Computed values

Ga1 Pt5 Ti1 (No. 123) by r2SCAN -> unit-cell volume 109.8 Å³, number of atoms in the cell 7
BaAlGaTe4 (P-42m) by MACE-MPA-0 (machine-learned potential) -> unit-cell volume (Z = 2) 518.6 Å³
Ag1 F8 In1 Zr1 (No. 2) by HSE06 -> unit-cell volume (22 atoms) 290.2 Å³
RbGaC2O6 (R-3) by r2SCAN -> unit-cell volume (hexagonal axes) 380.7 Å³, number of formula units Z 3
Cd1 Mg5 O6 (No. 146) by PBEsol -> unit-cell volume (hexagonal axes) 450.7 Å³, number of atoms in the cell 36
Al1 Bi1 Cd1 Te1 (No. 8) by PBEsol -> unit-cell volume (Z = 2) 263.6 Å³
Mg2TeI2 (R-3m) by HSE06+D3 -> unit-cell volume (hexagonal axes, Z = 3) 437.2 Å³, volume per atom 29.15 Å³
TaVN2 (P-6m2) by MACE-MPA-0 (machine-learned potential) -> unit-cell volume 39.77 Å³, number of atoms in the cell 4, volume per atom 9.943 Å³
Mg2 S5 Zr2 (No. 164) by r2SCAN -> unit-cell volume (9 atoms) 176.7 Å³
Ni5 Sc6 Zn1 (No. 65) by r2SCAN -> unit-cell volume (24 atoms) 384.7 Å³
MgSc7In8Te16 (C2/m) by r2SCAN+rVV10 -> unit-cell volume 1910 Å³, number of atoms in the cell 64
RuNiSi (F-43m) by SevenNet-l3i5 (machine-learned potential) -> unit-cell volume 163.9 Å³, number of atoms in the cell 12, volume per atom 13.66 Å³
Al4 Cr3 Fe1 (No. 123) by PET-OMat-S (machine-learned potential) (remark: not the ground state) -> unit-cell volume (Z = 1) 107.1 Å³
Ag6 Al5 Ti1 (No. 65) by EAM (force field) -> unit-cell volume 406.4 Å³, number of atoms in the cell 24
skippenite (Bi2TeSe2) by rev-vdW-DF2 -> unit-cell volume (hexagonal axes) 463.1 Å³, number of atoms in the cell 15
SiSbTe3 (R-3) by rev-vdW-DF2 -> unit-cell volume (hexagonal axes) 964.3 Å³, number of atoms in the cell 30
L12 Ni3Si by MACE-MPA-0 (machine-learned potential) -> unit-cell volume 43.08 Å³, number of formula units Z 1, volume per atom 10.77 Å³
Hf1 Ni3 O5 (No. 7) by r2SCAN+U -> unit-cell volume 748.1 Å³, number of formula units Z 8, volume per atom 10.39 Å³
Sc2TiIr5B2 (P4/mbm) by r2SCAN -> unit-cell volume (20 atoms) 272.2 Å³, volume per atom 13.61 Å³
N12 P6 Se1 Zn4 (No. 217) by r2SCAN -> unit-cell volume 556.6 Å³, number of formula units Z 2
Ag2 Bi1 S4 Y1 (No. 74) by r2SCAN -> unit-cell volume 705.6 Å³, number of formula units Z 4
Nb2Te3 (P21/m) by PBEsol -> unit-cell volume (10 atoms) 235.3 Å³, volume per atom 23.53 Å³
O8 Si3 Ti1 (No. 12) by rigid-ion Morse (force field) -> unit-cell volume 212.4 Å³, number of formula units Z 2
ordered Hf0.6Zr0.4S0.2Se1.8 (No. 156) by r2SCAN+D3(BJ) -> unit-cell volume 374.3 Å³, number of atoms in the cell 15
SrInP (P4/nmm) by r2SCAN -> unit-cell volume (Z = 2) 174.7 Å³, volume per atom 29.12 Å³
AuCu3-type LuGa3 by PBEsol -> unit-cell volume (4 atoms) 70.64 Å³, volume per atom 17.66 Å³
Al1 As1 Se3 (No. 12) by HSE06+D3(BJ) -> unit-cell volume (Z = 4) 494.1 Å³, volume per atom 24.71 Å³
Al1 Cu1 Hf1 Ir1 (No. 216) by r2SCAN -> unit-cell volume (Z = 4) 244.4 Å³
B1 Pd3 Zr1 (No. 221) by MACE-MPA-0 (machine-learned potential) -> unit-cell volume (Z = 1) 77.35 Å³
Ba2 Ca1 O6 W1 (No. 87) by vdW-DF-C09 -> unit-cell volume (Z = 2) 293.9 Å³, volume per atom 14.70 Å³
As1 Co2 Mn1 (No. 119) by r2SCAN -> unit-cell volume 102.1 Å³, number of atoms in the cell 8
Au1 C4 N4 Na3 (No. 161) by r2SCAN -> unit-cell volume (hexagonal axes, 72 atoms) 1166 Å³